{"formula": "Al8CuGa4PtY2", "sg": "No. 139", "xc": "PBEsol", "cell volume V (Z = 2) [Å³]": 565.7}
{"formula": "zinc-blende CdS", "xc": "PBE+D3", "volume of the conventional unit cell (8 atoms) [Å³]": 203.0}
{"formula": "AlF2O6V3", "sg": "No. 25", "xc": "HSE06", "unit-cell volume (12 atoms) [Å³]": 122.2, "volume per atom [Å³]": 10.18}
{"formula": "Mg2ZnCdS4", "sg": "I-4", "xc": "MACE-MPA-0 (machine-learned potential)", "unit cell volume [Å³]": 369.2, "number of formula units Z": 2}